## CsCuZrSe3 (Cmcm), Br_Se defect (6-fold site), on 1 of 18 sublattice sites
r²SCAN+rVV10 results
net spin magnetic moment per cell: 1 Bohr magnetons
largest single-site spin moment (m_max): 0.344 Bohr magnetons

## Rb2CdZn2S4 (C2/m), neutral Zn vacancy, 36-atom cell
vdW-DF results
remark: doubtful
net spin magnetic moment per cell: 0.500 Bohr magnetons
largest single-site spin moment (m_max): 0.191 Bohr magnetons

## RbHg2F5 (Immm), v_Rb (q = 0) defect, supercell of 32 atoms
r²SCAN+D3(BJ)-ATM results
net spin magnetic moment per cell: 1 Bohr magnetons
largest single-site spin moment (m_max): 0.129 Bohr magnetons

## Ba3SrNb2O9 (P-3m1), H_O defect (6-fold site), on 1 of 18 sublattice sites
PBEsol results
remark: doubtful
net spin magnetic moment per cell: 0.496 Bohr magnetons
largest single-site spin moment (m_max): 0.098 Bohr magnetons

## TlCoB2O6 (R-3), v_B (q = 0) defect, supercell of 30 atoms
r2SCAN results
net spin magnetic moment per cell: 3 Bohr magnetons
largest single-site spin moment (m_max): 0.509 Bohr magnetons

## Li4Cl3Br (Pm-3m), Pb substituting for Li (next to 6 Cl), 1 in 32
mTASK results
net spin magnetic moment per cell: 0.982 Bohr magnetons
largest single-site spin moment (m_max): 0.373 Bohr magnetons

## Ga7P4As2Sb (Cm), v_Ga (q = 0) defect (site 7 of 7), supercell of 42 atoms
LDA results
remark: doubtful
net spin magnetic moment per cell: 0.230 Bohr magnetons
largest single-site spin moment (m_max): 0.072 Bohr magnetons

## hexagonal lanthana, Li_i (q = 0) defect, supercell of 30 atoms
r2SCAN results
net spin magnetic moment per cell: 1 Bohr magnetons
largest single-site spin moment (m_max): 0.064 Bohr magnetons

## Al4NP2As (Cm), v_P (q = 0) defect (site 2 of 2), supercell of 32 atoms
vdW-DF2 results
net spin magnetic moment per cell: 0.925 Bohr magnetons
largest single-site spin moment (m_max): 0.097 Bohr magnetons

## pyrite-type magnesium peroxide, Ru_Mg defect, on 1 of 8 sublattice sites
r2SCAN results
net spin magnetic moment per cell: 2 Bohr magnetons
largest single-site spin moment (m_max): 0.912 Bohr magnetons